RbAcPd2H6 (space group C2/c) | r²SCAN | energy above hull 61 meV/atom | cohesive energy 3.05 eV/atom | density 5.15 g/cm³ | formation energy with spin-orbit coupling -0.400 eV/atom
GeAs2S6 (space group R3) | HSE06 | calculated band gap 1.44 eV
Mg12RuIn6 (space group R-3) | r²SCAN | reflectance (450 nm) 76 % | reflectance (550 nm) 74 % | reflectance (633 nm) 74 % | reflectance (650 nm) 73 %
TaRh (space group Pmma) | vdW-DF3-opt2 | density of states within about 0.4 eV of the Fermi level 0.926 states/eV per atom